{"formula": "tetragonal yttrium rhodium silicide (YRh4Si6)", "sg": "#121", "xc": "r²SCAN", "volume of the unit cell [Å³]": 354.3, "number of formula units Z": 2}
{"formula": "tetragonal Mg-Pd compound Mg2Pd", "sg": "#139", "xc": "r²SCAN", "volume of the unit cell [Å³]": 106.4, "number of formula units Z": 2, "volume per atom [Å³]": 17.73}
{"formula": "orthorhombic Sc-Zr-Pd-Au compound ScZrPdAu", "sg": "#25", "xc": "r²SCAN", "volume of the unit cell [Å³]": 151.2, "number of formula units Z": 2}
{"formula": "monoclinic GeSi3", "sg": "#10", "xc": "DFT-LDA", "volume of the unit cell [Å³]": 162.4, "number of formula units Z": 2}
{"formula": "Pd3Ni3GeSi2", "sg": "P-6", "xc": "r²SCAN", "volume of the unit cell [Å³]": 115.4, "number of atoms in the cell": 9}
{"formula": "trigonal In3GaSe3S", "sg": "#156", "xc": "PBE+D3(BJ)", "volume of the unit cell [Å³]": 217.7, "number of formula units Z": 1}
{"formula": "monoclinic Na2CdGe2Se6", "sg": "#9", "xc": "r2SCANh", "volume of the unit cell [Å³]": 1226, "number of atoms in the cell": 44}
{"formula": "monoclinic lithium titanium vanadium oxide (Li2TiV2O6)", "sg": "#12", "xc": "r2SCAN+U", "volume of the unit cell (Z = 2) [Å³]": 219.1}
{"formula": "monoclinic sodium scandium telluride (Na2Sc3Te6)", "sg": "#12", "xc": "r²SCAN", "volume of the unit cell (Z = 2) [Å³]": 678.9, "volume per atom [Å³]": 30.86}
{"formula": "cubic Te5S3", "sg": "#221", "xc": "SevenNet-l3i5 (machine-learned potential)", "volume of the unit cell (Z = 1) [Å³]": 215.9}
{"formula": "Pt2Au", "sg": "I4/mmm", "xc": "OFR2", "volume of the unit cell (Z = 2) [Å³]": 94.55}
{"formula": "carbon dioxide-III", "xc": "SCAN+rVV10", "volume of the unit cell (Z = 4) [Å³]": 154.8}
{"formula": "monoclinic tin lead oxide (Sn3PbO8)", "sg": "#6", "xc": "MACE-MPA-0 (machine-learned potential)", "remark": "doubtful: it relaxed to a cell whose proportions differ from the given one's by over 8%", "volume of the unit cell (12 atoms) [Å³]": 157.0}
{"formula": "Mo2SSe3", "sg": "P3m1", "xc": "GFN1-xTB (tight binding)", "remark": "doubtful: it relaxed to a cell whose proportions differ from the given one's by over 8%", "volume of the unit cell [Å³]": 117.6, "number of atoms in the cell": 6}
{"formula": "AuCd-type MoIr", "xc": "HSEsol", "volume of the unit cell (Z = 2) [Å³]": 56.97}
{"formula": "cubic Nb-Mo-Co compound Nb2MoCo", "sg": "#225", "xc": "GGA-PBEsol", "volume of the unit cell (16 atoms) [Å³]": 243.0}
{"formula": "orthorhombic cobalt manganese oxide (Co2Mn3O8)", "sg": "#31", "xc": "r2SCAN+U", "volume of the unit cell [Å³]": 263.4, "number of atoms in the cell": 26}
{"formula": "rhombohedral Au-In-Bi compound Au6In5Bi", "sg": "#155", "xc": "HSE12", "volume of the unit cell (hexagonal axes, Z = 3) [Å³]": 825.4}
{"formula": "Ca23Ge4AsO32", "sg": "P1", "xc": "r²SCAN", "volume of the unit cell [Å³]": 835.8, "number of formula units Z": 1}
{"formula": "MnCo5Ga6", "sg": "Cmmm", "xc": "r²SCAN", "remark": "doubtful", "volume of the unit cell (Z = 2) [Å³]": 289.4, "volume per atom [Å³]": 12.06}
{"formula": "L21 Cu2MnIn", "xc": "LAK", "volume of the unit cell [Å³]": 251.0, "number of atoms in the cell": 16, "volume per atom [Å³]": 15.69}
{"formula": "alpha-PbO2-type germanium(IV) oxide", "xc": "r²SCAN", "volume of the unit cell (Z = 4) [Å³]": 109.6}
{"formula": "KSb", "sg": "P21/c", "xc": "rVV10", "volume of the unit cell (16 atoms) [Å³]": 613.6, "volume per atom [Å³]": 38.35}
{"formula": "monoclinic RuNi3Ge2Si2", "sg": "#6", "xc": "r²SCAN", "volume of the unit cell (8 atoms) [Å³]": 104.1, "volume per atom [Å³]": 13.01}
{"formula": "hexagonal Sr-In compound SrIn", "sg": "#194", "xc": "MS1", "volume of the unit cell [Å³]": 332.5, "number of atoms in the cell": 8, "volume per atom [Å³]": 41.56}
{"formula": "tetragonal Pd-Al-Cd compound Pd6AlCd", "sg": "#123", "xc": "mBEEF", "volume of the unit cell (8 atoms) [Å³]": 120.5}
{"formula": "tetragonal Ca-Zr-Cu compound CaZrCu2", "sg": "#123", "xc": "SevenNet-l3i5 (machine-learned potential)", "volume of the unit cell [Å³]": 78.93, "number of atoms in the cell": 4, "volume per atom [Å³]": 19.73}
{"formula": "tetragonal TaSbS5", "sg": "#107", "xc": "SevenNet-l3i5 (machine-learned potential)", "volume of the unit cell [Å³]": 528.4, "number of formula units Z": 2, "volume per atom [Å³]": 37.74}
{"formula": "CsRbMn2Br6", "sg": "P-6m2", "xc": "HSE", "remark": "not the ground state", "volume of the unit cell [Å³]": 338.0, "number of formula units Z": 1}
{"formula": "trigonal Nb2C (niobium hemicarbide)", "sg": "#164", "xc": "GGA-PBE", "volume of the unit cell (Z = 1) [Å³]": 42.45}
{"formula": "monoclinic zinc indium chromium sulfide (Zn2InCrS5)", "sg": "#8", "xc": "r2SCAN+rVV10", "volume of the unit cell [Å³]": 2843, "number of formula units Z": 16, "volume per atom [Å³]": 19.74}
{"formula": "rhombohedral rubidium bismuth oxide (RbBiO2)", "sg": "#166", "xc": "r2SCAN+rVV10", "volume of the unit cell (hexagonal axes, 12 atoms) [Å³]": 219.5, "volume per atom [Å³]": 18.29}